First-principles data

| compound | symmetry | functional | result |
|---|---|---|---|
| monoclinic alumina | P2/c, No. 13 | r2SCAN | m_e* (27° from [100]) 0.40 m_e; effective electron mass m*_e (⊥ to that direction) 0.41 m_e |
| Y4Se7S | P1 | r2SCAN | electron effective mass m_e* at 3° from the (001) normal 0.57 m_e; effective electron mass m*_e (⊥ to that direction) 0.34 m_e |
| trigonal CsRbZn2Sb2 | P-3m1, No. 164 | r2SCAN+rVV10 | electron effective mass in the ab plane 0.35 m_e; electron effective mass along the c axis 0.58 m_e |
| Ag2CdSiS4 | I-42m | r2SCAN | electron effective mass in the ab plane 0.21 m_e; electron effective mass along the c axis 0.27 m_e |